Q: What does r²SCAN+rVV10 with HSE06 band edges give for O incorporated on the Br sublattice (O_Br) in CsNb4Br11 in Pmma (crystallographic position 4j, x/a = 0.09, y/b = 0.5, z/c = 0.22)?
A: The emission linewidth at 300 K for hole capture by the -1 charge state is 0.31 eV.

Q: What does r2SCAN meta-GGA give for Pd5Ni4 in Immm (spins alternating (100) planes)?
A: The ρ is 10.61 g/cm^3 and the ⟨dNN⟩ is 2.571 angstrom.

Task: estimate the r²SCANh result for Ba32Ti7SiN32 in P1.
Answer: magnetization M 0.00 μ_B/atom

Q: What does PET-OMat-S (machine-learned potential) give for Ru3Pt5 in Cmmm (remark: without LO-TO splitting)?
A: The maximum zone-center phonon frequency (no LO-TO splitting) is 194 cm-1.

Task: estimate the MACE-MPA-0 (machine-learned potential) result for K2Sn2TeSe5 in P1.
Answer: lowest zone-center optical phonon frequency (negative if imaginary) 33.88 cm-1

Task: estimate the r2SCAN meta-GGA result for TiRh3Ga2 in P4/mmm.
Answer: Im ε_inter at ħω = 3 eV 17 and Im ε_inter at ħω = 5 eV 8.2

Q: What does r2SCAN meta-GGA give for Ca7SnN6 in Ibam?
A: The E_above_hull is 32 meV atom⁻¹, the crystal binding energy relative to isolated atoms is 4.21 eV per atom, the ρ is 3.40 g/cm^3 and the DFT+SOC formation energy is -0.879 eV per atom.

Task: estimate the r2SCAN meta-GGA result for Cu3NiSe4 in I-42m.
Answer: D(EF) 0.71 per eV per atom

Q: What does PBE0 give for F in Fmmm (at 2 GPa)?
A: The calculated energy band gap is 6.41 eV.

Task: estimate the Meep, on r²SCAN result for Co5Pt2 in C2/m.
Answer: dense-line contrast of the mask 94.3 % and reticle-induced offset in best focus between two pitches 11.2 nm

Q: What does r2SCAN meta-GGA give for Cd3LaZr2 in P4/mmm?
A: The electronic density of states near the Fermi level (within about 0.2 eV) is 0.927 states/eV per atom.

Q: What does HSE06 hybrid DFT give for P incorporated on the Se sublattice (P_Se) in Na2Se3 in Pnma (crystallographic site 4c, frac. coords. [0.38, 0.25, 0.2])?
A: The charge-state transition level (0/+1) referenced to the VBM is 0.09 eV, the charge-state transition level (0/+1) under the CBM is 1.31 eV, the charge-state transition level (-1/0) referenced to the VBM is 1.27 eV and the charge-state transition level (-1/0) under the CBM is 0.12 eV.

Q: What does r²SCAN+U+rVV10 and HSE06 give for Co(AsF3)2(AsF6)2 in P2_1/c?
A: The strongest infrared line wavenumber is 518 cm-1, the absolute infrared intensity of the most intense band is 554 km/mol, the total infrared absorption intensity is 5068 km/mol and the maximum polar-mode LO frequency ωLO is 780 cm-1.

Q: What does HSE12s give for a neutral Sb antisite on the Ga site (Sb_Ga) (4-fold site) in Sr2Pt4Ga3Sb in P-4m2 (30-site supercell)?
A: The electronic density of states near the Fermi level (within about 0.4 eV) is 0.322 states/eV per atom.

Task: estimate the HSE06 hybrid DFT result for Ra3SiO5 in I4/mcm.
Answer: calculated Eg (direct) 4.59 eV, bandgap calculated with spin–orbit coupling (SOC) 4.47 eV and calculated direct gap Eg,dir with spin-orbit coupling included 4.47 eV

Task: estimate the r2SCAN meta-GGA result for SrIr2O5 in C2/m.
Answer: formation energy per atom -1.40 eV per atom

Task: estimate the r2SCAN meta-GGA result for YZr2F11 in Ibam.
Answer: E_above_hull 9 meV atom⁻¹, crystal binding energy relative to isolated atoms 5.96 eV per atom and ρ 3.92 g/cm^3

Q: What does r²SCAN+U give for MnGeTeO6 in P-31c (at a temperature of 600 K)?
A: The single-grain lattice thermal conductivity κl (a axis, 100 nm grain) is 4.8 W m-1 K-1, the κL along b in a single 100 nm grain is 4.8 W m-1 K-1 and the κL along c in a single 100 nm grain is 2.2 W m-1 K-1.

Q: What does r²SCAN+D3(BJ) give for C2Cl4S2 in P2_1/c?
A: The lowest zone-center optical phonon frequency (negative if imaginary) is 13.31 cm-1.

Task: estimate the r²SCAN with spin–orbit coupling result for Na4InRh3O8 in R-3m.
Answer: electronic band gap at the r2SCAN+SOC level 1.70 eV

Q: What does r²SCAN+U give for Cs3MnF7 in P4/mbm?
A: The Curie point is 1.1 K, the mean-field estimate of the ordering temperature is 1.7 K, the Weiss temperature is 1.7 K, the magnon bandwidth W is 0.63 meV, the magnon stiffness is 1.4 meV Å² and the exchange stiffness parameter is 0.01 pJ/m.

Q: What does r2SCAN meta-GGA give for BaSi in Cmcm?
A: The barium electric field gradient (Vzz) is -2.68 ×10²¹ V/m², the electric field gradient asymmetry η at the barium nucleus is 0.64, the modulus of the barium nuclear quadrupole coupling e²Qq/h is 15.3 MHz, the highest Ba NQR frequency is 8.14 MHz, the silicon electric field gradient (Vzz) is -3.14 ×10²¹ V/m² and the electric field gradient asymmetry η at the silicon nucleus is 0.99.

Q: What does r2SCAN meta-GGA give for Ca2AuAl7 in P4mm?
A: The average net Bader charge per Ca atom is 1.38 e, the average net Bader charge per Au atom is -3.03 e and the average net Bader charge per Al atom is 0.04 e.

Task: estimate the r2SCAN meta-GGA result for La2Au3Al4Sn in P-4m2.
Answer: lanthanum electric field gradient (Vzz) 6.55 ×10²¹ V/m², electric field gradient asymmetry η at the lanthanum nucleus 0.71, modulus of the lanthanum nuclear quadrupole coupling e²Qq/h 32.6 MHz, highest La NQR frequency 6.62 MHz, tin electric field gradient (Vzz) -19.5 ×10²¹ V/m² and electric field gradient asymmetry η at the tin nucleus 0.00

Q: What does WC give for GeSiO4 in P2_1/c?
A: The calculated energy band gap is 2.99 eV.

Task: estimate the r2SCAN meta-GGA result for SrPtSn2Ge in I4mm.
Answer: ωp 3.80 eV, square root of the mean-square Fermi velocity 7.29 ×10⁵ m/s, ρλ 26.2 ×10⁻¹⁶ Ω m², minimum unscreened plasma frequency 3.76 eV, ħω_p (max) 3.82 eV and resistivity–mean free path product along the best axis 23.8 ×10⁻¹⁶ Ω m²

Q: What does r2SCAN meta-GGA give for Sc2RhPt5 in Pbam?
A: The rhodium electric field gradient (Vzz) is -2.70 ×10²¹ V/m² and the electric field gradient asymmetry η at the rhodium nucleus is 0.15.

Task: estimate the r2SCAN meta-GGA result for Th2Ru6C5 in P4/mbm.
Answer: C11 394 GPa, C12 179 GPa, C13 161 GPa, C33 533 GPa, C44 112 GPa and C66 118 GPa

Q: What does HSE06 hybrid DFT give for InGa3AlAs2Sb3 in Cm?
A: The effective mass of electrons is 0.05 m_0.

Task: estimate the r²SCAN+rVV10 with HSE06 band edges result for hexagonal Zr3Al3C5(0001)/sillenite Bi12GeO20(110) (remark: this method failed a lab check: a barrier's change between two metals on one substrate).
Answer: p-type Schottky barrier 2.05 eV

Task: estimate the DFT (PBEsol) result for a neutral O vacancy (V_O) in RaFeTeO6 in P312 (27-site supercell) (remark: doubtful: the cell isn't fully relaxed).
Answer: net spin magnetization integrated over the cell 8 μB and largest local spin magnetic moment μ_spin 2.660 μB

Q: What does r²SCAN+U give for Rb2AgCu2F7 in I4/mmm?
A: The Rb 4p orbital occupancy per atom is 6.0, the barycentre of the filled part of the Rb 4p band referenced to the valence band edge Ev is -9.26 eV, the Ag 4d orbital occupancy per atom is 10, the barycentre of the filled part of the Ag 4d band referenced to the valence band edge Ev is -0.89 eV, the Cu 3d orbital occupancy per atom is 9.1 and the barycentre of the filled part of the Cu 3d band referenced to the valence band edge Ev is -3.61 eV.